DFT results

HSE06 with spin–orbit coupling predicts that the In0.75Ga0.25As/GaSb heterojunction grown on GaSb(001) has a conduction band offset of the second layer with respect to the first layer of 0.875 eV, a valence band offset of the first layer with respect to the second layer of -0.479 eV, a computed energy gap of the first layer of 0.194 eV and a computed energy gap of the second layer of 0.589 eV.

HSE06 with spin–orbit coupling predicts that the In0.0625Al0.9375As0.9375P0.0625/Al0.5625Ga0.4375As heterojunction grown on Al0.5625Ga0.4375As(110) has a conduction band offset of the second layer with respect to the first layer of 0.226 eV, a valence band offset of the first layer with respect to the second layer of -0.197 eV, a computed energy gap of the first layer of 1.928 eV and a computed energy gap of the second layer of 1.957 eV.

a dielectric-dependent hybrid with spin–orbit coupling gives the PbTiO3/Ba0.5Pb0.5Sn0.25Ti0.75O3 heterojunction grown on PbTiO3(001) (remark: this method failed a lab check: barrier for electrons) a conduction band offset of the second layer with respect to the first layer of -0.047 eV.

HSE06 with spin–orbit coupling predicts that the In0.5625Al0.1875Ga0.25P/GaAs heterojunction grown on GaAs(001) has a conduction band offset of the second layer with respect to the first layer of -0.245 eV, a valence band offset of the first layer with respect to the second layer of -0.536 eV, a computed energy gap of the first layer of 2.085 eV and a computed energy gap of the second layer of 1.304 eV.

HSE06 with spin–orbit coupling predicts that the GaAs0.5625P0.4375/GaP heterojunction grown on GaP(001) has a conduction band offset of the second layer with respect to the first layer of 0.014 eV, a valence band offset of the first layer with respect to the second layer of 0.441 eV, a computed energy gap of the first layer of 1.764 eV and a computed energy gap of the second layer of 2.218 eV.

HSE06 with spin–orbit coupling predicts that the Zn0.5Mg0.5Se/Hg0.625Zn0.125Cd0.25S heterojunction grown on GaAs(001) has a conduction band offset of the second layer with respect to the first layer of -1.669 eV, a valence band offset of the first layer with respect to the second layer of -0.239 eV, a computed energy gap of the first layer of 2.867 eV and a computed energy gap of the second layer of 0.959 eV.

HSE06 with spin–orbit coupling predicts that the Al0.1875Ga0.8125N/In0.25Al0.125Ga0.625N heterojunction grown on Al0.1875Ga0.8125N(10−10) has a conduction band offset of the second layer with respect to the first layer of -0.702 eV, a computed energy gap of the first layer of 3.62 eV and a computed energy gap of the second layer of 2.57 eV.

a dielectric-dependent hybrid with spin–orbit coupling predicts that the KTaO3/NaNbO3 heterojunction grown on KTaO3(001) (remark: this method failed a lab check: barrier for electrons) has a conduction band offset of the second layer with respect to the first layer of -0.386 eV.

a dielectric-dependent hybrid with spin–orbit coupling gives the BaTiO3/KTa0.5Nb0.5O3 heterojunction grown on BaTiO3(001) (remark: this method failed a lab check: barrier for electrons) a conduction band offset of the second layer with respect to the first layer of -0.133 eV.

a dielectric-dependent hybrid with spin–orbit coupling gives the SrTiO3/BiAl0.25Sc0.75O3 heterojunction grown on SrTiO3(001) (remark: this method failed a lab check: barrier for electrons) a conduction band offset of the second layer with respect to the first layer of 0.686 eV.

HSE06 with spin–orbit coupling predicts that the In0.5Ga0.5As/Al0.5Ga0.5As heterojunction grown on In0.25Al0.75As(001) has a conduction band offset of the second layer with respect to the first layer of 0.711 eV, a valence band offset of the first layer with respect to the second layer of 0.292 eV, a computed energy gap of the first layer of 0.727 eV and a computed energy gap of the second layer of 1.73 eV.

HSE06 with spin–orbit coupling gives the GaAs/Al0.125Ga0.875As0.8125P0.1875 heterojunction grown on GaAs(001) a conduction band offset of the second layer with respect to the first layer of 0.161 eV, a valence band offset of the first layer with respect to the second layer of 0.131 eV, a computed energy gap of the first layer of 1.304 eV and a computed energy gap of the second layer of 1.596 eV.

a dielectric-dependent hybrid with spin–orbit coupling gives the NaTaO3/SrSnO3 heterojunction grown on GdScO3(001) (remark: this method failed a lab check: barrier for electrons) a conduction band offset of the second layer with respect to the first layer of -0.139 eV.

HSE06 with spin–orbit coupling predicts that the Al0.25Ga0.75Sb/Cd0.375Mg0.625S0.0625Se0.6875Te0.25 heterojunction grown on GaSb(110) (remark: this method failed a lab check: barrier for electrons) has a conduction band offset of the second layer with respect to the first layer of -0.330 eV.

HSE06 with spin–orbit coupling gives the Al0.1875Ga0.8125N/In0.125Al0.3125Ga0.5625N heterojunction grown on Al0.1875Ga0.8125N(0001) a conduction band offset of the second layer with respect to the first layer of -0.229 eV, a computed energy gap of the first layer of 3.60 eV and a computed energy gap of the second layer of 3.25 eV.

HSE06 with spin–orbit coupling gives the InP0.8125Sb0.1875/AlP0.375Sb0.625 heterojunction grown on InP(001) a conduction band offset of the second layer with respect to the first layer of 0.544 eV, a valence band offset of the first layer with respect to the second layer of 0.026 eV, a computed energy gap of the first layer of 0.813 eV and a computed energy gap of the second layer of 1.383 eV.

a dielectric-dependent hybrid with spin–orbit coupling gives the SrTiO3/NaTa0.25Nb0.75O3 heterojunction grown on SrTiO3(001) (remark: this method failed a lab check: barrier for electrons) a conduction band offset of the second layer with respect to the first layer of -0.263 eV.

HSE06 with spin–orbit coupling predicts that the Si0.375Ge0.53125Sn0.09375/Ge heterojunction grown on Ge(110) has a conduction band offset of the second layer with respect to the first layer of 0.056 eV, a valence band offset of the first layer with respect to the second layer of -0.137 eV, a computed energy gap of the first layer of 0.797 eV and a computed energy gap of the second layer of 0.716 eV.

HSE06 with spin–orbit coupling predicts that the In0.9375Ga0.0625As0.875Sb0.125/Al0.3125Ga0.6875Sb heterojunction grown on GaSb(001) has a conduction band offset of the second layer with respect to the first layer of 1.18 eV, a valence band offset of the first layer with respect to the second layer of -0.348 eV, a computed energy gap of the first layer of 0.149 eV and a computed energy gap of the second layer of 0.984 eV.

a dielectric-dependent hybrid with spin–orbit coupling predicts that the BaTiO3/SrTiO3 heterojunction grown on BaTiO3(001) (remark: this method failed a lab check: barrier for electrons) has a conduction band offset of the second layer with respect to the first layer of 0.163 eV.

HSE06 with spin–orbit coupling gives the Zn0.125Mg0.875S0.5Se0.5/GaAs heterojunction grown on GaAs(110) (remark: this method failed a lab check: barrier for electrons) a conduction band offset of the second layer with respect to the first layer of -0.404 eV.

HSE06 with spin–orbit coupling predicts that the Si0.96875Sn0.03125/Si0.65625Ge0.34375 heterojunction grown on Si(001) has a conduction band offset of the second layer with respect to the first layer of 0.123 eV, a valence band offset of the first layer with respect to the second layer of -0.219 eV, a computed energy gap of the first layer of 0.971 eV and a computed energy gap of the second layer of 0.875 eV.

HSE06 with spin–orbit coupling gives the InP/InAs0.375P0.625 heterojunction grown on InP(001) a conduction band offset of the second layer with respect to the first layer of -0.173 eV, a valence band offset of the first layer with respect to the second layer of -0.255 eV, a computed energy gap of the first layer of 1.384 eV and a computed energy gap of the second layer of 0.956 eV.

HSE06 with spin–orbit coupling predicts that the Zn0.0625Cd0.9375Se/Hg0.25Cd0.5625Mg0.1875Se heterojunction grown on Zn0.125Cd0.875Se(001) has a conduction band offset of the second layer with respect to the first layer of -0.138 eV, a valence band offset of the first layer with respect to the second layer of -0.0184 eV, a computed energy gap of the first layer of 1.41 eV and a computed energy gap of the second layer of 1.25 eV.

HSE06 with spin–orbit coupling predicts that the In0.375Ga0.625As0.4375Sb0.5625/In0.125Al0.75Ga0.125As0.1875Sb0.8125 heterojunction grown on InAs(001) has a conduction band offset of the second layer with respect to the first layer of 0.923 eV, a valence band offset of the first layer with respect to the second layer of 0.181 eV, a computed energy gap of the first layer of 0.323 eV and a computed energy gap of the second layer of 1.43 eV.

HSE06 with spin–orbit coupling predicts that InAs0.6875P0.3125/InAs on InAs(110) has a conduction band offset of the second layer with respect to the first layer of -0.091 eV, a valence band offset of the first layer with respect to the second layer of -0.085 eV, a computed energy gap of the first layer of 0.475 eV and a computed energy gap of the second layer of 0.300 eV.

HSE06 with spin–orbit coupling predicts that the Al0.5Ga0.5As0.3125Sb0.6875/In0.6875Ga0.3125P0.875Sb0.125 heterojunction grown on InP(110) has a conduction band offset of the second layer with respect to the first layer of -0.609 eV, a valence band offset of the first layer with respect to the second layer of 0.524 eV, a computed energy gap of the first layer of 1.114 eV and a computed energy gap of the second layer of 1.029 eV.

HSE06 with spin–orbit coupling gives InP/ZnS0.3125Te0.6875 on InP(110) (remark: this method failed a lab check: barrier for electrons) a conduction band offset of the second layer with respect to the first layer of 0.532 eV.

a dielectric-dependent hybrid with spin–orbit coupling predicts that the La0.5Y0.5Ga0.25Sc0.75O3/KTa0.5Nb0.5O3 heterojunction grown on YScO3(001) (remark: this method failed a lab check: barrier for electrons) has a conduction band offset of the second layer with respect to the first layer of -3.168 eV.

HSE06 with spin–orbit coupling gives the Hg0.5625Zn0.4375S/ZnSe0.75Te0.25 heterojunction grown on GaAs(001) a conduction band offset of the second layer with respect to the first layer of 1.182 eV, a valence band offset of the first layer with respect to the second layer of -0.651 eV, a computed energy gap of the first layer of 1.402 eV and a computed energy gap of the second layer of 1.932 eV.

HSE06 with spin–orbit coupling predicts that InAs/In0.5Ga0.5As on InAs0.5625P0.4375(110) has a conduction band offset of the second layer with respect to the first layer of -0.025 eV, a valence band offset of the first layer with respect to the second layer of 0.023 eV, a computed energy gap of the first layer of 0.354 eV and a computed energy gap of the second layer of 0.352 eV.

HSE06 with spin–orbit coupling predicts that the Si0.75Ge0.15625Sn0.09375/Si heterojunction grown on Si(001) has a conduction band offset of the second layer with respect to the first layer of -0.0168 eV, a valence band offset of the first layer with respect to the second layer of 0.543 eV, a computed energy gap of the first layer of 0.597 eV and a computed energy gap of the second layer of 1.12 eV.